Computed values

Compound & Symmetry & Method & Theoretical smallest direct band-gap energy Eg,dir [eV] & Theoretical band gap with SOC [eV] & Theoretical minimum direct band gap with spin-orbit coupling [eV] \\
\hline
orthorhombic Na₂LiCuTe₂ & Ibam & HSE & 2.31 & 2.10 & 2.10 \\